| Formula | Symmetry | Method | Static dielectric constant |
|---|---|---|---|
| YLuNbAsO8 | I-4m2 | r2SCAN meta-GGA | 11.2 |